First-principles data

When a (100)-oriented surface of ordered Hf₀.₅Ti₀.₅B₂ (space group I4̄m2) (8.0 Å film) is calculated with DFT (r2SCAN), the surface energy per unit area is 3.8 J/m².

When Li2CdSiS2Se2 (space group C2) is calculated with hybrid DFT (HSE06), the transverse acoustic velocity vT in polycrystalline form is 2.336 km s⁻¹ and the Debye temperature from elastic wave velocities is 276.6 K.

When the H–vacancy complex (Hᵢ–V_{O}) in polar orthorhombic HfO₂ (space group Pca2₁) is calculated with DFT (r2SCAN) (remark: the atom fills the vacancy), the (+3/+1) level relative to the valence band maximum is 1.57 eV and the (+1/−1) level relative to the valence band maximum is 4.25 eV.

We ran r2SCAN with spin–orbit coupling on holes in geikielite (MgTiO3) (space group R-3) and found that its absolute Seebeck coefficient S(T = 600 K) at doping level N = 1e+18 cm⁻³ is 877 uV/K, its absolute Seebeck coefficient S(T = 600 K) at doping level N = 1e+19 cm⁻³ is 679 uV/K, its absolute Seebeck coefficient S(T = 600 K) at doping level N = 1e+20 cm⁻³ is 481 uV/K and its absolute Seebeck coefficient S(T = 600 K) at doping level N = 1e+21 cm⁻³ is 282 uV/K.

We ran r2SCAN+rVV10 on ZnInGaTe2Se2 (space group C2) and found that its magnitude of the In quadrupole coupling constant is 47.6 MHz, its frequency of the uppermost In NQR line is 7.87 MHz, its Ga-site Vzz is 1.07 ×10²¹ V/m², its Ga quadrupolar asymmetry parameter ηQ is 0.60, its magnitude of the Ga quadrupole coupling constant is 4.42 MHz and its frequency of the uppermost Ga NQR line is 2.34 MHz.

We ran PET-OMat-S (machine-learned potential) on a neutral As-on-Al antisite defect (next to 2 As and 2 P) in ordered In₀.₅Al₀.₅P₀.₃₇₅As₀.₆₂₅ (space group Cm) (32-atom cell, from the pure elements) and found that its E_form is 2.1 eV.

We ran HSE06 with spin–orbit coupling on the titanium sulfide TiS₂ (space group R3̄m) and found that its undoped thermopower S at 300 K with relaxation time inversely proportional to the DOS is 936 uV/K, its undoped thermopower S at 600 K with relaxation time inversely proportional to the DOS is 480 uV/K and its undoped thermopower S at 900 K with relaxation time inversely proportional to the DOS is 338 uV/K.

When GaBrI₂ (space group P1̄) is calculated with DFT (LDA), the ΔHf is -1.0 eV atom⁻¹.

We ran DFT (r2SCAN) on the sodium neptunium titanium sulfide Na₂NpTiS₄ (space group P2/m) and found that its net magnetization is 0.0 μB/atom.

We ran r2SCAN+U on RaPuCl6 (space group R-3) and found that its ⟨q_Bader⟩(Ra) is 1.71 e, its ⟨q_Bader⟩(Pu) is 2.31 e and its ⟨q_Bader⟩(Cl) is -0.67 e.

When ScZr₂PdCu₂Al₃ (space group Amm2) is calculated with DFT (r2SCAN), the elastic tensor component C11 is 175 GPa, the elastic tensor component C12 is 107 GPa, the elastic tensor component C13 is 98.9 GPa, the elastic tensor component C22 is 192 GPa, the elastic tensor component C23 is 81.3 GPa and the elastic tensor component C33 is 200 GPa.

When ZnGaAlTeSe₃ (space group P1) is calculated with r2SCAN and r2SCAN+rVV10 (remark: signs depend on the cell's orientation), the r51 Pockels coefficient is 0.52 pm/V, the r42 Pockels coefficient is -0.51 pm/V, the r31 Pockels coefficient is -0.49 pm/V, the r22 Pockels coefficient is -0.32 pm/V, the r62 Pockels coefficient is -0.18 pm/V and the r21 Pockels coefficient is -0.16 pm/V.

When C₁₄H₁₂ClNO₃S (space group P1̄) is calculated with r2SCAN+rVV10, the E(VB) − E(VB−1) is 0.01 eV.

When Na3Eu2(BO3)3 (space group Amm2) is calculated with r2SCAN shifted to the HSE06 gap, the refractive index for 589 nm light polarised parallel to the a-axis is 1.90, the refractive index n along [010] at λ = 589 nm is 1.74 and the n (E ∥ c, λ = 589 nm) is 1.77.

We ran r2SCAN with spin–orbit coupling on NbO₂F (space group Imma) and found that its valence-band spin-splitting energy is 0.00 meV, its VB spin-splitting coefficient α is 0.00 eV Å, its conduction-band split-off energy is 0.13 eV, its spin splitting of the conduction band is 0.00 meV and its conduction-band spin-splitting constant α is 0.00 eV Å.

When Mg₄P₆ON₁₂ (space group I4̄3m) is calculated with DFT (r2SCAN), the averaged LO-phonon energy ELO is 100 meV.

When RbKGeS₃ (space group C2/m) is calculated with r2SCAN+rVV10, the ΔE_hull is 0.0 meV/atom, the cohesive energy per atom is 3.63 eV atom⁻¹ and the ρ is 2.84 g/cm3.

We ran r2SCAN with HSE06 band edges on Nd on Sr's site in SrMgSbF (space group P4/nmm) (remark: further charges may be stable) and found that its zero-phonon line (ZPL) for hole capture at q = 0 is 1.38 eV, its Franck–Condon shift for hole capture at charge 0 is 0.34 eV, its mean phonon energy ħω for hole capture at q = 0 is 27 meV, its HR factor S, lower limit (h⁺ capture, charge state 0) is 12.4, its classical nonradiative hole-trapping barrier (defect charge 0 before capture) is 0.80 eV and its luminescence peak if a centre of charge 0 captures a hole radiatively is 1.04 eV.

When the niobium nickel phosphide NbNiP (space group Pnma) is calculated with DFT (r2SCAN), the ε2^inter(0.5 eV) is 78, the ε2^inter(0.75 eV) is 52, the ε2^inter(1 eV) is 38, the ε2^inter(1.25 eV) is 28, the ε2^inter(1.5 eV) is 23 and the ε2^inter(2 eV) is 20.

We ran DFT (r2SCAN) on LaAg(SO4)2 (space group P-3m1) and found that its first-neighbor distance r(S–O) is 1.48 Å, its first-neighbor distance r(Ag–O) is 2.48 Å and its first-neighbor distance r(La–O) is 2.53 Å.

When the Pt-Au-Zn compound PtAu₂Zn (space group P4/mmm) is calculated with DFT (r2SCAN), the ΔHf is -0.3 eV atom⁻¹.

We ran r2SCAN+rVV10 on Cm₂Cl₃ (space group C2/m) and found that its nearest-neighbour distance d(Cm–Cl) is 2.77 Å.

When GaGeTe (space group R-3m) is calculated with a fit to the RPA's screening (on r2SCAN's bands), the inverse screening length is 1.16 Å⁻¹.

We ran r2SCAN+rVV10 on Fm-3m HfN(100) on I4/m Nb4N5(001) and found that its separation work is 3.89 J/m², its shortest interfacial contact distance is 2.13 Å and its contact potential across the interface is -0.71 eV.

We ran r2SCAN+rVV10 on a cubic AlP(110)/orthorhombic Sr₂Sn(100) junction, lattice match 2 and found that its separation work is 1.08 J/m², its shortest interfacial contact distance is 2.67 Å and its interface dipole potential step ΔV is 2.32 eV.

We ran r2SCAN with spin–orbit coupling on FeRhPt2 (space group Cmmm) and found that its anisotropy constant K is 1.29 MJ/m³, its magneto-crystalline anisotropy energy E_MCA is 0.46 meV per magnetic atom, its μ₀H_a is 3.6 T, its κ (magnetic hardness) is 1.41, its theoretical limit of the magnetic energy product (BH)_max is 161 kJ/m³ and its spin-only magnetisation is 0.90 T.

We ran r2SCAN with HSE06 band edges on CaSi/AlSb(110) (remark: this method failed a lab check: a barrier's change between two contacts on one III–V crystal; this method failed a lab check: a barrier's change between two nitrides or other such compounds on Si or Ge) and found that its n-type SBH is 0.71 eV and its p-type SBH is 0.86 eV.

We ran DFT (r2SCAN) on the Sc-Mg-Sn compound Sc₆MgSn (space group P4/mmm) and found that its slope of ln(magnetic moment) vs. ln(volume) is 0.45 and its bulk modulus of elasticity is 60.1 GPa.

When S on N's site in PtN2 (space group Pa-3) (in equilibrium with the phases into which the crystal would decompose) is calculated with r2SCAN with HSE06 band edges (remark: further charges may be stable), the formation energy ΔEf with the Fermi level at the center of the bandgap is 2.14 eV.

When the lanthanum bismuth nickel oxide LaBi₃Ni₄O₁₂ (space group P1) is calculated with r2SCAN+U, the effective mass of holes at an angle of 24° to [011̄] is 6.2 m_0, the effective mass of holes at an angle of 10° to [11̄1̄] is 7.2 m_0 and the effective mass of holes at 23° to the bc-plane normal is 11 m_0.

We ran Ziman's formula (on r2SCAN's electron-phonon coupling, with PBEsol's spin-orbit correction) on the hafnium nitride Hf₄N₅ (space group I4/m) and found that its temperature coefficient of the phonon-limited resistivity at 300 K is 0.408 % per K.

When the silver zinc aluminum oxide AgZn₂AlO₄ (space group I4̄2m) is calculated with DFT (r2SCAN), the reciprocal of the direction-averaged inverse hole effective mass is 2.217 m_0 and the maximum phonon frequency at Γ (simulation cell) is 733.2 1/cm.